DFT results

- dimolybdenum nitride (Mo2N) (P-31m): DFT-PBEsol conventional cell volume (9 atoms) 107.7 Å³, volume per atom 11.97 Å³
- RbSb (P21/c): DFT-r2SCAN conventional cell volume 684.7 Å³, number of atoms in the cell 16
- BaSr2CaO4 (Cmmm): rigid-ion Morse (force field) conventional cell volume (16 atoms) 270.2 Å³
- HfTiN (Cmmm): DFT-r2SCAN conventional cell volume 165.7 Å³, number of formula units Z 4
- AlCu2Ni2 (I4/mmm): DFT-PBEsol conventional cell volume 112.6 Å³, number of formula units Z 2
- tungsten trioxide (WO3) (Pm-3m): AM05 conventional cell volume (Z = 1) 55.24 Å³
- CdAg2Mg (Fm-3m): DFT (LDA) conventional cell volume 272.7 Å³, number of atoms in the cell 16
- TiHfPb2O6 (P4/mmm): DFT-PBE conventional cell volume 135.5 Å³, number of formula units Z 1, volume per atom 13.55 Å³
- GaCu2LaSr2O7 (Ima2): DFT-r2SCAN conventional cell volume 700.4 Å³, number of formula units Z 4, volume per atom 13.47 Å³
- Sn3SiO12P2 (P1): DFT-r2SCAN conventional cell volume (36 atoms) 489.6 Å³, volume per atom 13.60 Å³
- beta-titanium: EAM (force field) conventional cell volume 35.67 Å³, number of atoms in the cell 2
- Al5Lu3C6 (P3m1): r²SCAN+D3 conventional cell volume (14 atoms) 174.9 Å³
- O3-ScNaO2: DFT-r2SCAN conventional cell volume (hexagonal axes, Z = 3) 140.5 Å³, volume per atom 11.71 Å³
- Mo2VS4 (C2/m): DFT-r2SCAN (remark: not the ground state) conventional cell volume 230.6 Å³, number of formula units Z 2, volume per atom 16.47 Å³
- Zn3FeNb2 (R-3m): DFT-PBEsol conventional cell volume (hexagonal axes) 252.7 Å³, number of formula units Z 3
- zinc-blende tin carbide (F-43m): DFT (LDA) conventional cell volume 123.7 Å³, number of atoms in the cell 8
- FeCo3Pd2 (P3m1): DFT-r2SCAN conventional cell volume 75.75 Å³, number of formula units Z 1
- GaInSTe (P3m1): DFT (LDA) conventional cell volume 217.6 Å³, number of formula units Z 2
- Si7P9H3 (P3): DFT-r2SCAN conventional cell volume 434.3 Å³, number of atoms in the cell 19, volume per atom 22.86 Å³
- Hg3SeTe2 (Imm2): MS-B86bl conventional cell volume 402.2 Å³, number of formula units Z 2
- Pb5Si2C (P3m1): DFT (LDA) conventional cell volume 201.6 Å³, number of formula units Z 1
- Ga2CO (P-4m2): DFT-PBEsol conventional cell volume (Z = 1) 48.40 Å³
- Rb2KB2Ta3O12 (Amm2): SevenNet-l3i5+D3(BJ) (machine-learned potential) conventional cell volume 539.8 Å³, number of formula units Z 2
- AlNb2N (P63/mmc): DFT-PBEsol conventional cell volume 109.9 Å³, number of formula units Z 2